Simulation summary

H5AsP2O10 [P-1] by rev-vdW-DF2 -> unit-cell volume (18 atoms) 174.5 Å³
platinum bismuth arsenide (Pt₂Bi₃As) [P2₁, #4] by PET-OMAD-S (machine-learned potential) -> cell volume 280.7 Å³, number of formula units Z 2
LiTaO₃ (lithium tantalate) [P4/mbm, #127] by DFT (LDA) -> unit-cell volume (Z = 2) 109.6 Å³
ScHf3N2S2 [P3m1] by DFT-HSE06 -> cell volume V 113.9 Å³, number of atoms in the cell 8